First-principles data

Task: estimate the PBEsol result for triclinic ordered AgBSe$_{0.5}$S$_{1.5}$ (P1).
Answer: volume of the conventional unit cell 157.9 Å³, number of atoms in the cell 8 and volume per atom 19.73 Å³

Q: What does LDA give for TiAlSb (P4/nmm)?
A: The volume of the conventional unit cell (6 atoms) is 111.3 Å³.

Task: estimate the r2SCAN result for CsSbTeO6 (Imma).
Answer: volume of the conventional unit cell 536.0 Å³ and number of formula units Z 4

Task: estimate the PW91 result for tetragonal AgAu$_{2}$N (P4/mmm).
Answer: volume of the conventional unit cell 80.53 Å³, number of formula units Z 1 and volume per atom 20.13 Å³

Task: estimate the HSE06 result for orthorhombic BiGaO$_{4}$ (Cmmm).
Answer: volume of the conventional unit cell 139.6 Å³, number of atoms in the cell 12 and volume per atom 11.63 Å³

Q: What does MACE-MPA-0+D3(BJ) (machine-learned potential) give for Sc2ZnSnO6 (R3)?
A: The volume of the conventional unit cell (hexagonal axes) is 352.8 Å³, the number of formula units Z is 3 and the volume per atom is 11.76 Å³.

Task: estimate the r2SCAN result for cubic TiRuIrAl (F$\bar{4}$3m).
Answer: volume of the conventional unit cell (16 atoms) 222.6 Å³

Task: estimate the r2SCAN result for hexagonal YMg$_{5}$ (P6/mmm).
Answer: volume of the conventional unit cell 150.0 Å³ and number of formula units Z 1

Task: estimate the r2SCAN result for tetragonal Mg$_{2}$Rh$_{4}$GaSi (P4/mmm).
Answer: volume of the conventional unit cell (8 atoms) 108.0 Å³

Task: estimate the r²SCAN+rVV10 result for Ge2TeSe (Pm).
Answer: volume of the conventional unit cell 101.9 Å³ and number of atoms in the cell 4

Q: What does PBEsol give for Pb2Mg2SSe3 (P4mm)?
A: The volume of the conventional unit cell is 192.8 Å³ and the number of formula units Z is 1.

Task: estimate the r2SCAN result for tetragonal Ti$_{4}$CoBi$_{2}$ (I4/mcm).
Answer: volume of the conventional unit cell (Z = 4) 542.6 Å³